SevenNet-0+D3(BJ) (machine-learned potential) predicts that cuprite (Cu2O) has a conventional cell volume (6 atoms) of 75.79 Å³ and a volume per atom of 12.63 Å³.